γ-Ni31Si12 by DFT-r2SCAN => cell volume V 457.9 Å³, number of formula units Z 1
orthorhombic C2H3P (Cmc21) by rVV10 => conventional cell volume (Z = 4) 304.9 Å³
tetragonal PdCoNi (I4mm) by DFT-PBEsol => volume of the unit cell (6 atoms) 72.17 Å³, volume per atom 12.03 Å³
triclinic Ba16V7MoF48 (P-1) by r²SCAN+U => volume of the unit cell (72 atoms) 1245 Å³
triclinic ordered LaAl0.25Ga0.75O3 (P-1) by DFT-PBEsol => volume of the conventional unit cell 229.8 Å³, number of atoms in the cell 20, volume per atom 11.49 Å³
Zr2SnC MAX phase (P63/mmc) by DFT-r2SCAN => volume of the conventional unit cell 144.6 Å³, number of formula units Z 2
triclinic TlTm2SCl5 (P-1) by DFT-PBE => unit cell volume (18 atoms) 542.3 Å³, volume per atom 30.13 Å³
L12 AuCu3 by r²SCAN+SOC => unit cell volume (Z = 1) 51.85 Å³
SnGe (P4/nmm) by DFT-PBEsol => volume of the conventional unit cell 89.36 Å³, number of formula units Z 2
Mg2RuH4 (Cmcm) by DFT-r2SCAN => unit cell volume 279.2 Å³, number of formula units Z 4
tetragonal BaRhSi3 (I4mm) by DFT-r2SCAN => volume of the conventional unit cell 193.9 Å³, number of formula units Z 2, volume per atom 19.39 Å³
tetragonal WRh3Al2 (P4/mmm) by DFT-r2SCAN => unit cell volume 81.78 Å³, number of formula units Z 1
Ti3Ga (Pm-3m) by DFT-HSE06 => volume of the conventional unit cell 64.47 Å³, number of formula units Z 1
orthorhombic Nb12InAl3 (Pmmm) by SevenNet-l3i5 (machine-learned potential) => unit-cell volume 288.3 Å³, number of formula units Z 1
cubic InSn (Pm-3m) by revTPSS => cell volume V 51.91 Å³, number of atoms in the cell 2
Mo3Ag2Si5 (P4/nmm) by DFT-r2SCAN => conventional cell volume (Z = 2) 286.6 Å³